Calculations on Pb2SeTe [R3m] with DFT-LDA yield a unit cell volume (hexagonal axes, 24 atoms) of 920.4 Å³ and a volume per atom of 38.35 Å³.

With GGA-PBEsol, we obtain for AgBiSe2 [P4/mmm] a volume of the conventional unit cell of 96.26 Å³ and a number of atoms in the cell of 4.

Calculations on HfTiMoNi [P4mm] with r²SCAN yield a conventional cell volume (4 atoms) of 63.24 Å³.

Calculations on BaSrBiSbO6 [F-43m] with r2SCAN50 yield a unit cell volume (40 atoms) of 598.6 Å³ and a volume per atom of 14.96 Å³.

Calculations on Sr5YIn6 [Immm] with r²SCAN yield a volume of the unit cell of 768.0 Å³ and a number of atoms in the cell of 24.

With MS1, we obtain for NiSi [P4/nmm] a volume of the unit cell (Z = 2) of 45.13 Å³ and a volume per atom of 11.28 Å³.

With r²SCAN, we obtain for Th3Sb4 [I-43d] a unit cell volume (28 atoms) of 847.6 Å³.

With MS-PBEl, we obtain for TaVSi2As2 [P4mm] a unit cell volume of 90.53 Å³ and a number of atoms in the cell of 6.

With MACE-MPA-0 (machine-learned potential), we obtain for Al2B6N5P3 [P3m1] a conventional cell volume of 149.7 Å³ and a number of atoms in the cell of 16.

Calculations on Ti2NbSiGe5 [C2] with PET-OMAD-S (machine-learned potential) yield a unit-cell volume (Z = 2) of 276.1 Å³.

With r²SCAN, we obtain for Sn2Si2CGe3 [Pm] a unit cell volume (8 atoms) of 171.3 Å³.

With CHGNet 0.3.0 (machine-learned potential), we obtain for cubic BaTiO3 [Pm-3m] a unit-cell volume (5 atoms) of 65.75 Å³.

Calculations on (PH4)(PF3)2(PO2F2) [C2] with r2SCAN+rVV10 yield a unit cell volume of 464.8 Å³ and a number of formula units Z of 2.

With r²SCAN, we obtain for Mo2WPd3AlGe2 [Pm] a unit cell volume of 135.7 Å³, a number of atoms in the cell of 9 and a volume per atom of 15.08 Å³.

With r²SCAN, we obtain for HfTi2VSi4 [Pmm2] a conventional cell volume (8 atoms) of 121.4 Å³.

With SOGGA, we obtain for RuWO4 [I4_1md] a unit cell volume (Z = 4) of 258.2 Å³.

With SevenNet-l3i5 (machine-learned potential), we obtain for VMoN2 [P3m1] a unit cell volume of 76.53 Å³ and a number of formula units Z of 2.

Calculations on Hf3TaC4 [R-3m] with GGA-PBE yield a cell volume (hexagonal axes, 24 atoms) of 292.1 Å³ and a volume per atom of 12.17 Å³.

With r²SCAN, we obtain for Zr3PbC2 MAX phase a unit-cell volume of 201.4 Å³ and a number of atoms in the cell of 12.

With r²SCAN, we obtain for Ti4O5 [I4/m] a unit-cell volume (Z = 2) of 180.2 Å³.

Calculations on NbCoRu2 [Amm2] with r²SCAN yield a cell volume V (16 atoms) of 222.6 Å³.

With SevenNet-l3i5 (machine-learned potential), we obtain for In2Si2O7 [C2/m] a unit cell volume of 273.1 Å³ and a number of atoms in the cell of 22.

Calculations on Ca2RhN2 [I4/mmm] with SevenNet-l3i5 (machine-learned potential) yield a unit cell volume of 161.2 Å³, a number of formula units Z of 2 and a volume per atom of 16.12 Å³.

Calculations on PtMoO4 [Pnc2] with r²SCAN yield a cell volume V of 140.7 Å³ and a number of formula units Z of 2.

Calculations on InCu2Sn4 [R-3m] with PET-OMat-S (machine-learned potential) yield a cell volume (hexagonal axes, 21 atoms) of 498.1 Å³.

Calculations on AgAsF4 [Pmn21] with GGA-PBEsol yield a unit cell volume (12 atoms) of 153.7 Å³.

Calculations on ZnHg3Te4 [P-43m] with WC yield a conventional cell volume of 264.4 Å³ and a number of formula units Z of 1.

Calculations on IrNiP [P4/nmm] with MACE-MPA-0 (machine-learned potential) yield a unit cell volume (6 atoms) of 72.66 Å³.

Calculations on Pd2PtIn3 [P-3m1] with PET-OMAD-S (machine-learned potential) yield a unit cell volume (Z = 1) of 103.5 Å³ and a volume per atom of 17.25 Å³.

With HSE, we obtain for Sr2MgHg3 [Cm] a cell volume (12 atoms) of 350.5 Å³.

With r²SCAN, we obtain for LiSc2HfC2 [P6_3/mmc] a unit cell volume (Z = 2) of 208.9 Å³.

Calculations on Hf2Pd4Pt9 [Cmmm] with r²SCAN yield a unit cell volume of 939.6 Å³ and a number of atoms in the cell of 60.